First-principles data

1. tantalum palladium selenide (TaPd2Se3) [P2_1/m]: HSE06 computed band gap 0.00 eV
2. Na3Sn2ClF6 [R-3c]: r2SCAN rms displacement along one axis at 298 K (Na) 0.144 Å, rms displacement along one axis at 298 K (Sn) 0.137 Å, rms displacement along one axis at 298 K (Cl) 0.195 Å, rms displacement along one axis at 298 K (F) 0.151 Å
3. intermetallic Sc4MgZn [P4/mmm]: r2SCAN nearest neighbours (Sc–Zn) 2.90 Å, nearest neighbours (Sc–Mg) 3.22 Å
4. Rb2NbCl6 [Fm-3m], (111) surface, 23.0 Å film: WC (remark: doubtful) work function 3.89 eV
5. corundum-type V2O3 [R-3c], +1.12% shear strain between [0001] and [11-20]: r2SCAN mean distance to the nearest neighbour 1.971 Å, shortest distance from V to its first shell of neighbours 1.970 Å, longest distance from V to its first shell of neighbours 2.082 Å
6. sodium aluminum sulfide (NaAlS2) [R-3m]: CAM-B3LYP computed smallest direct gap 7.067 eV
7. intermetallic HfTi2Pd2 [I4/mmm]: r2SCAN electrons per atom (filled shells, Hf 5d) 3.0, band centre from the Fermi level (filled shells, Hf 5d) -2.32 eV, electrons per atom (filled shells, Ti 3d) 2.9, band centre from the Fermi level (filled shells, Ti 3d) -1.40 eV, electrons per atom (filled shells, Pd 4d) 9.2, band centre from the Fermi level (filled shells, Pd 4d) -3.90 eV
8. Zr8ON2 [C2/m]: r2SCAN resistivity times mean free path along worst axis 27.2 ×10⁻¹⁶ Ω m²
9. Hf3Cr2C2N3 [R3m]: r2SCAN (remark: doubtful: it includes the strain energy of another functional's geometry) formation energy -1.14 eV/atom
10. HoAlO3 perovskite, at 300 K: r2SCAN median free path (heat carriers) 92 nm, median speed (heat carriers) 3.3 km/s, median lifetime (heat carriers) 25 ps
11. intermetallic Ni7Ga [I4/mmm], on the lattice of Fe7Ga: HSE06 computed band gap 0.00 eV
12. Na3InBr6 [P-31c]: r2SCAN+rVV10 nearest neighbours (In–Br) 2.69 Å, nearest neighbours (Na–Br) 2.89 Å
13. HoNiBi [F-43m]: r2SCAN elastic constant (C11) 188 GPa, elastic constant (C12) 43.2 GPa, elastic constant (C44) 48.7 GPa
14. Fe2NiB2 [P4/mbm]: r2SCAN interband ε2 (3 eV) 16, interband ε2 (5 eV) 7.7
15. Cr3N [P-6m2]: PBEsol density 7.250 g/cm³, mean distance to the nearest neighbour 2.113 Å, lattice constant a 2.589 Å, lattice constant c 6.709 Å, mean distance from the Cr site to its first shell of neighbours 2.372 Å
16. intermetallic Er5NiPb3 (0001) [P6_3/mcm], Er3Pb3 termination above Er2Ni: r2SCAN work function 3.89 eV
17. SrRu2SiP [I4mm]: HSE06 computed band gap 0.00 eV
18. Sc5GaN6 [P2/m]: LAK computed smallest direct gap 0.941 eV
19. Sc4NiRh3 [P4/mmm]: r2SCAN interband ε2 (0.5 eV) 84, interband ε2 (0.75 eV) 49, interband ε2 (1 eV) 29, interband ε2 (1.25 eV) 21, interband ε2 (1.5 eV) 14, interband ε2 (2 eV) 9.0
20. silver platinum iridium oxide (AgPtIrO6) [P-31c]: r2SCAN vibrational free energy (50 K) 66 meV/atom, vibrational free energy (100 K) 64 meV/atom, vibrational free energy (200 K) 54 meV/atom, vibrational free energy (298 K) 37 meV/atom, vibrational free energy (600 K) -52 meV/atom, vibrational free energy (1000 K) -225 meV/atom
21. RbBePO4 [Pna21]: r2SCAN electron density of states mass 0.52 m_e, effective density of conduction states at 300 K 9.5e+18 per cm³, distance to the next conduction band 1.35 eV, hole mass 4.0 m_e, hole density of states mass 5.2 m_e, effective density of valence states at 300 K 3e+20 per cm³
22. intermetallic V4Mo2Ru3 [P-3m1]: r2SCAN resistivity times mean free path along worst axis 8.44 ×10⁻¹⁶ Ω m²
23. C12H8CaN2O6 [P2_1/c]: r2SCAN+rVV10 shear modulus 9.2 GPa, Young's modulus 24.8 GPa, Poisson ratio 0.34, density 1.86 g/cm³, hydrostatic bulk modulus 22.4 GPa, universal anisotropy index 4.5
24. intermetallic Tm2CoIn8 [P4/mmm]: r2SCAN plasma frequency 4.21 eV, rms Fermi velocity 6.29 ×10⁵ m/s, resistivity times mean free path 19.0 ×10⁻¹⁶ Ω m², lowest plasma frequency 2.97 eV, highest plasma frequency 4.71 eV, resistivity times mean free path along best axis 15.6 ×10⁻¹⁶ Ω m²